Simulation summary

We ran DFT (PBEsol) on GaHgCdCuS4 (I-4) and found that its volume of the conventional unit cell is 342.5 Å³ and its number of formula units Z is 2.

We ran DFT (r2SCAN) on ZrLu2O3F4 (Cm) and found that its volume of the conventional unit cell is 460.4 Å³ and its number of formula units Z is 4.

We ran MACE-MPA-0+D3(BJ) (machine-learned potential) on BaYbPI (R3m) and found that its volume of the conventional unit cell (hexagonal axes) is 398.7 Å³ and its number of formula units Z is 3.

We ran MACE-MPA-0 (machine-learned potential) on Al3NPAs (P3m1) and found that its volume of the conventional unit cell (6 atoms) is 106.5 Å³ and its volume per atom is 17.75 Å³.

We ran Hartree-Fock on In2CuPSe2 (I-4m2) and found that its volume of the conventional unit cell (Z = 2) is 331.2 Å³.

When ZnV6Sb (Pm-3) is calculated with SOGGA11, the volume of the conventional unit cell is 121.6 Å³ and the number of formula units Z is 1.

We ran DFT (LDA) on rock-salt InSb (Fm-3m) and found that its volume of the conventional unit cell is 215.8 Å³ and its number of formula units Z is 4.

When Si3CSn2 (Imm2) is calculated with DFT (r2SCAN), the volume of the conventional unit cell is 247.9 Å³ and the number of formula units Z is 2.

We ran DFT (r2SCAN) on Ge7Si (P-43m) and found that its volume of the conventional unit cell is 179.5 Å³ and its number of atoms in the cell is 8.

We ran hybrid DFT (HSE06) on AlCu2Co2Ir (Imm2) (remark: doubtful) and found that its volume of the conventional unit cell (Z = 2) is 156.1 Å³.

We ran vdW-DF-cx on Ga2AlSbAs2 (Cm) and found that its volume of the conventional unit cell is 305.7 Å³ and its number of atoms in the cell is 12.

When SrTeF6 (P2_1/c) is calculated with DFT (r2SCAN), the volume of the conventional unit cell is 486.7 Å³, the number of atoms in the cell is 32 and the volume per atom is 15.21 Å³.

We ran DFT (r2SCAN) on ScNi4Tl (F-43m) and found that its volume of the conventional unit cell (24 atoms) is 323.8 Å³.

We ran PET-MAD-S 1.6 (machine-learned potential) on In2SrBa2As2P2 (Cm) and found that its volume of the conventional unit cell is 527.2 Å³ and its number of formula units Z is 2.

We ran DFT (r2SCAN) on PbZnAg2S4 (I-4) and found that its volume of the conventional unit cell (16 atoms) is 379.5 Å³ and its volume per atom is 23.72 Å³.

When RhTi3Se6 (P-31m) is calculated with DFT (r2SCAN), the volume of the conventional unit cell (10 atoms) is 198.6 Å³.

When CaC2-type BaO2 is calculated with DFT (PBEsol), the volume of the conventional unit cell is 97.73 Å³, the number of atoms in the cell is 6 and the volume per atom is 16.29 Å³.

When AlHf (P-6m2) is calculated with MACE-MPA-0 (machine-learned potential), the volume of the conventional unit cell is 38.86 Å³ and the number of formula units Z is 1.

When PuNaRbO3 (P2_1/m) is calculated with DFT (r2SCAN), the volume of the conventional unit cell (12 atoms) is 211.6 Å³.

When InTa2Se2S2 (Imm2) is calculated with PET-OMat-S (machine-learned potential), the volume of the conventional unit cell (Z = 2) is 327.3 Å³.

We ran optB88-vdW on PdPtSi2 (P2_1/m) and found that its volume of the conventional unit cell (8 atoms) is 123.3 Å³.

We ran DFT (PBEsol) on Co2Ag3Cu2 (C2/m) and found that its volume of the conventional unit cell is 189.2 Å³ and its number of formula units Z is 2.

When Zn4SSeTe2 (Cm) is calculated with DFT (PBE), the volume of the conventional unit cell is 407.1 Å³ and the number of formula units Z is 2.

When marcasite-type RuP2 (Pnnm) is calculated with hybrid DFT (HSE06), the volume of the conventional unit cell (6 atoms) is 85.50 Å³ and the volume per atom is 14.25 Å³.

We ran DFT (r2SCAN) on WMnN2 (P6_3/mmc) and found that its volume of the conventional unit cell (Z = 2) is 80.72 Å³ and its volume per atom is 10.09 Å³.

We ran DFT (PBEsol) on AlGa2HgBa (I-4m2) and found that its volume of the conventional unit cell is 228.4 Å³, its number of atoms in the cell is 10 and its volume per atom is 22.84 Å³.

When BaRbSb (P4/nmm) is calculated with DFT (PBEsol), the volume of the conventional unit cell (6 atoms) is 296.0 Å³.

When Pt4MoV (Pmmm) is calculated with DFT (r2SCAN), the volume of the conventional unit cell (Z = 1) is 89.10 Å³.

We ran PET-OMat-S (machine-learned potential) on NbGaPb2O6 (Fm-3m) and found that its volume of the conventional unit cell is 521.1 Å³, its number of atoms in the cell is 40 and its volume per atom is 13.03 Å³.

When Pt4Ni3Si (I4/mmm) is calculated with DFT (r2SCAN), the volume of the conventional unit cell (16 atoms) is 210.6 Å³ and the volume per atom is 13.16 Å³.

We ran SG4 on SrMgAg2In2 (P-3m1) and found that its volume of the conventional unit cell is 144.8 Å³ and its number of formula units Z is 1.

When Co3Pt2 (C2/m) is calculated with MACE-MPA-0 (machine-learned potential), the volume of the conventional unit cell is 130.8 Å³ and the number of formula units Z is 2.